Computed values

1. VMnB2 (C2/c): r2SCAN largest atom-resolved magnetic moment 2.19 μ_B, saturation magnetisation μ_0M_s 0.66 T, absolute spin polarisation at the Fermi level 29 %, energy change from FM to the most stable non-FM ordering 39 meV per magnetic atom
2. antifluorite dilithium selenide (Fm-3m), at 6 GPa: WC hole conductivity effective mass (directional harmonic mean) 0.524 m_0
3. L12 YPt3 (Pm-3m), +1% biaxial strain in the (001) plane: PBEsol lowest ω_opt(Γ) (< 0 if imaginary) 116.4 cm-1, phonon contribution to the basal-plane electrical resistivity at 300 K 14.99 μΩ cm, phonon contribution to the c-axis resistivity at 300 K 14.79 μΩ cm, electron-phonon coupling strength λ 0.290, electronic mean free path at T = 300 K 10.18 nm
4. Bi6WO12 (R-3): r2SCAN mean atomic volume 15.5 Å3/atom
5. WC-type vanadium(III) nitride (P-6m2): PBEsol (remark: doubtful) phonon contribution to the basal-plane electrical resistivity at 300 K 18.69 μΩ cm, phonon contribution to the c-axis resistivity at 300 K 19.68 μΩ cm, electron-phonon coupling strength λ 0.076, electronic mean free path at T = 300 K 31.36 nm; vs measured: VN (Fm-3m): electron–phonon coupling constant 0.54 (by McMillan's formula, Coulomb parameter 0.11); VN (fcc, Fm-3m): resistivity 85 μΩ cm
6. BiSbS3 (Cm), sheet, 1 layer: PBE+D3(BJ) nearest-neighbor distance averaged over all atoms 2.556 Å, separation of the outermost nuclei along the surface normal 6.605 Å, a 3.838 Å, unit cell dimension b 14.15 Å
7. GeBi2I2 (R-3m), isolated sheet, 1 layer: PBE+D3(BJ) cleaving energy 0.26 J m-2
8. BaSr2Hg3 (P-3m1): PBEsol compression modulus 31 GPa
9. Hg4Te3Se (P-43m): r2SCAN+rVV10 net spin moment 0.00 μ_B/atom
10. TiPN3 (Pmc21): r2SCAN volumetric mass density 3.35 g/cm^3, atomisation energy per atom 5.49 eV/atom
11. Mg2ScSbO6 (R3): r2SCAN volumetric mass density 4.71 g/cm^3, energy above the convex hull of competing phases -4 meV/atom, atomisation energy per atom 5.45 eV/atom
12. MoS2, doped with 10^19.8 cm⁻³ Ti, grown at 1100 °C with anion share 0.76: VASP (PBEsol) (remark: in holes, at the solubility limit) doping limit in cm⁻³ (log10) 18.80